According to PET-OMat-S (machine-learned potential), Hf1 O4 Ti1 (Pnc2, no. 30) has a volume of the conventional unit cell of 138.2 Å³, a number of formula units Z of 2 and a volume per atom of 11.51 Å³.

At the mBEEF level, Mg2 Pt1 Si2 (P4/mbm, no. 127) shows a conventional cell volume of 164.1 Å³ and a number of atoms in the cell of 10.

At the r2SCAN+rVV10 level, Cd1 Sn5 Te6 (P3m1, no. 156) shows a unit cell volume of 396.1 Å³ and a number of atoms in the cell of 12.

According to r²SCAN, Hg4 Se3 Te1 (Pmn2_1, no. 31) has a volume of the conventional unit cell (16 atoms) of 495.8 Å³.

According to GGA-PBEsol, Pt1 Si1 Sr1 (P4/nmm, no. 129) has a conventional cell volume (Z = 2) of 137.4 Å³.

At the r2SCAN+rVV10 level, Cs10 F30 Hf5 O2 (C2/m, no. 12) shows a cell volume V (94 atoms) of 1745 Å³.

At the r²SCAN level, Cu1 Ni1 Zr4 (I422, no. 97) shows a volume of the unit cell (Z = 2) of 223.7 Å³.

At the SevenNet-l3i5 (machine-learned potential) level, F3 In1 (Fm-3m, no. 225) shows a volume of the conventional unit cell (16 atoms) of 153.9 Å³ and a volume per atom of 9.620 Å³.